Task: estimate the the study of a defect in DD-RSH-CAM (with r2SCAN's lattice and size correction) result for a vacancy on the S sublattice in Li<sub>4</sub>CdIn<sub>2</sub>GeTe<sub>2</sub>S<sub>6</sub> [P2].
Answer: donor level below the CBM (DD-RSH-CAM) 1.66 eV and DD-RSH-CAM energy separation between the deepest defect level and the nearer of the VBM and CBM 1.17 eV

Task: estimate the a hydrogen-like model (on r2SCAN+rVV10's band mass) result for a native Sn interstitial in beta-SnS [Cmcm] (remark: a hydrogen-like estimate).
Answer: donor level below the CBM (DD-RSH-CAM) 0.00 eV and DD-RSH-CAM energy separation between the deepest defect level and the nearer of the VBM and CBM 0.00 eV